HoMn6Sn6 (space group P6/mmm); r2SCAN meta-GGA; cell volume (Z = 1): 250.0 Å³
S₄Tl₄Zr (space group #2); r²SCAN+rVV10; volume of the unit cell: 1185 Å³; number of atoms in the cell: 45
BaO₃Ta (space group #221); r²SCAN+rVV10; conventional cell volume (5 atoms): 68.21 Å³
La₃Ni₂Si₃ (space group #63); GGA-PBEsol; cell volume V: 673.9 Å³; number of atoms in the cell: 32
ZrNbSi2 (space group Pm); GGA-PBEsol; cell volume V (16 atoms): 258.6 Å³
CaP₂Pd₂ (space group #139); r2SCAN meta-GGA; volume of the unit cell: 166.9 Å³; number of atoms in the cell: 10
Cu₂MgSSe₃Sn (space group #8); GGA-PBEsol; volume of the unit cell: 363.3 Å³; number of formula units Z: 2
ordered Ta₀.₅Nb₀.₅C (space group #123); r2SCAN meta-GGA; conventional cell volume (4 atoms): 44.71 Å³
HfIn₂Ru₈Sc₅ (space group #10); PET-OMat-S (machine-learned potential); unit cell volume (16 atoms): 266.7 Å³; volume per atom: 16.67 Å³
V5Pb (space group Cmmm); PET-OMat-S (machine-learned potential); cell volume: 181.6 Å³; number of atoms in the cell: 12
Ni5Au2 (space group C2/m); EAM (force field); conventional cell volume: 176.6 Å³; number of atoms in the cell: 14
As₄Ca₄HgZn₃ (space group #1); HSE06 hybrid DFT; volume of the conventional unit cell: 285.4 Å³; number of formula units Z: 1; volume per atom: 23.78 Å³
B1 LaP; GGA-PBEsol; unit cell volume (Z = 4): 213.7 Å³; volume per atom: 26.71 Å³
Bi₂Pb₃Te₆ (space group #63); r²SCAN+rVV10; conventional cell volume: 1514 Å³; number of formula units Z: 4; volume per atom: 34.41 Å³
Ga4Al3Sb4As3 (space group R3m); MACE-MPA-0 (machine-learned potential); unit cell volume (hexagonal axes): 1133 Å³; number of formula units Z: 3
BaCaZr2O6 (space group Amm2); rigid-ion Morse (force field); volume of the conventional unit cell: 288.9 Å³; number of formula units Z: 2
GaLiMg₂ (space group #225); r2SCAN meta-GGA; unit-cell volume: 288.5 Å³; number of formula units Z: 4
CdIn2SnN4 (space group Pmc21); r2SCAN meta-GGA; unit cell volume (Z = 4): 499.5 Å³
GaN₆Nb₃ (space group #33); r2SCAN meta-GGA; unit cell volume (Z = 4): 473.2 Å³
BaSi (space group #63); r2SCAN meta-GGA; unit-cell volume: 252.9 Å³; number of formula units Z: 4
CaSrMgMoO6 (space group F-43m); DFT-LDA; cell volume V: 466.4 Å³; number of atoms in the cell: 40
CrMnRh₆ (space group #123); r2SCAN meta-GGA; unit cell volume (8 atoms): 109.2 Å³
wurtzite OZn (space group #186); PET-OMat-S+D3(BJ) (machine-learned potential); cell volume: 48.53 Å³; number of formula units Z: 2
C7H14N4OS (space group P-1); r²SCAN+rVV10; unit cell volume: 486.0 Å³; number of atoms in the cell: 54